With r²SCAN with HSE06 band edges, we obtain for the zinc self-interstitial (Zn_i) in orthorhombic ordered Mg0.75Zn0.25O in Cmmm (in the growth regime where the defect forms most readily) (remark: further charges may be stable) a ΔHf (EF = E_VBM + Eg/2) of 4.48 eV.